Computed values

Crystal; Space group; Method; Result
SnInCd2; P2_1/m, No. 11; MACE-MPA-0 (machine-learned potential); unit-cell volume (Z = 2) 208.0 Å³
BiSb7S12; Pm, No. 6; rev-vdW-DF2; "unit cell volume (Z = 1) 486.0 Å³; volume per atom 24.30 Å³"
TaSn2LaO6; C2/m, No. 12; GGA-PBEsol; unit cell volume (Z = 2) 306.6 Å³
AuLaS2; Pbcm, No. 57; r²SCAN; "volume of the conventional unit cell 368.8 Å³; number of formula units Z 4; volume per atom 23.05 Å³"
MgHg3S4; P3m1; HSE; "cell volume 201.2 Å³; number of formula units Z 1"
AgCs2SbBr6 double perovskite; -; r²SCAN; "cell volume 1417 Å³; number of formula units Z 4; volume per atom 35.42 Å³"
InCdBa2; Fm-3m, No. 225; LDA; "cell volume V 552.2 Å³; number of atoms in the cell 16"
Ga4AlSb5; Cm; r²SCAN; "unit cell volume 579.4 Å³; number of formula units Z 2"
Al2CuPd; P-3m1, No. 164; GGA-PBE; unit cell volume (Z = 1) 65.41 Å³
NbWMo; I4mm; RPBE; "volume of the unit cell 101.2 Å³; number of atoms in the cell 6"
MgV4O9; P4/n; r2SCAN+U; "unit-cell volume 321.4 Å³; number of atoms in the cell 28"
AcOBr; P4/nmm, No. 129; r²SCAN; "volume of the conventional unit cell (Z = 2) 141.0 Å³; volume per atom 23.50 Å³"
A-site-ordered perovskite Ti4Cu3CaO12; -; r2SCAN+U; "unit cell volume (40 atoms) 404.4 Å³; volume per atom 10.11 Å³"
Au3Pd4Y; Pmma, No. 51; r²SCAN; cell volume (Z = 2) 273.6 Å³
Pb3CdRh2; Fmmm, No. 69; mBEEF; "unit cell volume (24 atoms) 553.6 Å³; volume per atom 23.07 Å³"
NiIr3O6; P2/m; r²SCAN; unit cell volume (Z = 1) 109.7 Å³
Mn6La2BaSi6; I4/mmm, No. 139; r²SCAN; "unit cell volume (Z = 2) 585.0 Å³; volume per atom 19.50 Å³"
Cu3Au-type Pt3Mn; -; r2SCAN+rVV10; "volume of the conventional unit cell (Z = 1) 59.37 Å³; volume per atom 14.84 Å³"
GaInZnTe4; I-4, No. 82; r²SCAN; "unit cell volume 454.8 Å³; number of formula units Z 2"
NbC; P-6m2, No. 187; SevenNet-l3i5 (machine-learned potential); "volume of the conventional unit cell 23.50 Å³; number of atoms in the cell 2; volume per atom 11.75 Å³"
V2GaSi; P63/mmc; AM05; "unit cell volume 117.3 Å³; number of formula units Z 2; volume per atom 14.66 Å³"
TaLi3SSe3; R3m, No. 160; r²SCAN; cell volume V (hexagonal axes, 24 atoms) 726.6 Å³
BiCdSc; P4/nmm, No. 129; rev-vdW-DF2; "unit cell volume 150.8 Å³; number of atoms in the cell 6"
Ni2PtCo3FeMn; P2/m, No. 10; r²SCAN; "cell volume V 95.25 Å³; number of formula units Z 1"
CaCu5-type Co5Y; -; r²SCAN; "unit-cell volume 82.50 Å³; number of formula units Z 1"
AlInN2; I-42d, No. 122; GGA-PBE; "cell volume 208.8 Å³; number of formula units Z 4"
rock-salt NaBr; Fm-3m; SCAN; "unit cell volume 206.5 Å³; number of formula units Z 4; volume per atom 25.81 Å³"
IrZr2; I4/mcm, No. 140; r²SCAN; "cell volume 244.8 Å³; number of formula units Z 4"
CdSnGeO2Br2; Cm; rVV10; "unit cell volume (14 atoms) 311.5 Å³; volume per atom 22.25 Å³"
Tc2NiO8; P-3, No. 147; r²SCAN; "unit cell volume (11 atoms) 169.4 Å³; volume per atom 15.40 Å³"
Na3VSe4; Immm; GGA-PBEsol; volume of the conventional unit cell (32 atoms) 1243 Å³
SnPb2O4; I4/mmm, No. 139; GGA-PBEsol; cell volume V (14 atoms) 211.1 Å³